Computed values

At the r²SCAN level, Y8CuZn2 (C2/m, No. 12) shows an energy above hull (E_hull) of 53 meV atom⁻¹, an atomization energy per atom of 3.76 eV per atom, a DOS at the Fermi level of 0.65 per eV per atom, a bare electronic specific heat coefficient γ of 16.8 mJ/(mol K²) and a ρ of 5.08 g/cm^3. At the r2SCAN+rVV10 level, TlBeMnTe3 (Cmcm, No. 63) shows an energy above hull (E_hull) of 54 meV atom⁻¹, an atomization energy per atom of 3.26 eV per atom, a DOS at the Fermi level of 0.35 per eV per atom, a bare electronic specific heat coefficient γ of 5.04 mJ/(mol K²), a ρ of 6.74 g/cm^3 and a formation energy per atom including spin-orbit coupling of -0.366 eV per atom. According to r²SCAN, Ag6InAl2 (C2/c, No. 15) has an energy above hull (E_hull) of 73 meV atom⁻¹, an atomization energy per atom of 2.97 eV per atom, a DOS at the Fermi level of 0.27 per eV per atom, a bare electronic specific heat coefficient γ of 5.76 mJ/(mol K²) and a ρ of 8.63 g/cm^3. At the r²SCAN level, Y2Fe6Co6P7 (P-6, No. 174) shows an energy above hull (E_hull) of 22 meV atom⁻¹, an atomization energy per atom of 4.87 eV per atom, a DOS at the Fermi level of 0.39 per eV per atom, a bare electronic specific heat coefficient γ of 19.3 mJ/(mol K²) and a ρ of 7.14 g/cm^3.